- HfZr2Cu [P4/mmm, No. 123]: BEEF-vdW volume of the conventional unit cell 81.15 Å³, number of atoms in the cell 4
- Pb7STe6 [C2/m]: PBEsol volume of the unit cell (Z = 2) 899.5 Å³
- MgAgVO4 [I-4]: HSE06 conventional cell volume 219.1 Å³, number of atoms in the cell 14
- CaMg2Te3 [P63/mmc, No. 194]: r2SCAN+rVV10 volume of the unit cell (Z = 2) 335.6 Å³
- ScPb2NbO6 [P4/mmm, No. 123]: MACE-MPA-0 (machine-learned potential) unit cell volume (Z = 1) 139.5 Å³
- IrAgCd4Al2 [R3m, No. 160]: PBEsol unit cell volume (hexagonal axes, Z = 3) 459.0 Å³
- YTaO4 [P2/c, No. 13]: LDA unit cell volume (12 atoms) 141.0 Å³, volume per atom 11.75 Å³
- CdAlAsTe [R3m, No. 160]: r2SCAN unit cell volume (hexagonal axes) 338.8 Å³, number of formula units Z 3
- 2H-WTe2: rev-vdW-DF2 unit cell volume 152.8 Å³, number of formula units Z 2
- ordered GaTe0.5Se0.5 [Ima2, No. 46]: MACE-MPA-0 (machine-learned potential) volume of the unit cell 439.1 Å³, number of atoms in the cell 16, volume per atom 27.44 Å³
- K2PdCd2Cl8 [C2/m, No. 12]: PBEsol unit cell volume 651.1 Å³, number of atoms in the cell 26, volume per atom 25.04 Å³
- LaMn2Ge2C [P4/mmm, No. 123]: MACE-MPA-0 (machine-learned potential) unit cell volume (6 atoms) 91.27 Å³
- La2BiO2 [I4/mmm, No. 139]: vdW-DF-C09 volume of the unit cell (Z = 2) 229.6 Å³
- Pb2HfTiO6 [P4mm]: PBEsol unit cell volume 132.3 Å³, number of formula units Z 1
- TlH3Cl6 [R3m, No. 160]: r2SCAN+rVV10 volume of the unit cell (hexagonal axes, Z = 3) 784.2 Å³
- Cd2SeO [P-4m2]: HSE06 unit cell volume 171.5 Å³, number of atoms in the cell 8
- NiAsP7 [C2/m, No. 12]: r2SCAN+rVV10 unit cell volume 657.4 Å³, number of atoms in the cell 36
- BaSrZrSnO6 [F-43m, No. 216]: PBE unit-cell volume 587.7 Å³, number of atoms in the cell 40
- orthorhombic perovskite NaTaO3 [Pnma, No. 62]: r2SCAN volume of the conventional unit cell 234.0 Å³, number of atoms in the cell 20
- Sc4AsTe4 [I4/m, No. 87]: r2SCAN unit cell volume 485.0 Å³, number of formula units Z 2
- Ba2Na3Se2Te2 [I4/mmm]: PET-OMAD-S (machine-learned potential) conventional cell volume (Z = 2) 564.4 Å³
- BaAgBi [P4/nmm, No. 129]: r2SCAN+rVV10 unit cell volume (Z = 2) 194.6 Å³
- IrPtAl4 [C2/m, No. 12]: MACE-MPA-0 (machine-learned potential) cell volume 175.1 Å³, number of atoms in the cell 12
- ErPdBi [F-43m, No. 216]: revPBE volume of the unit cell (12 atoms) 305.9 Å³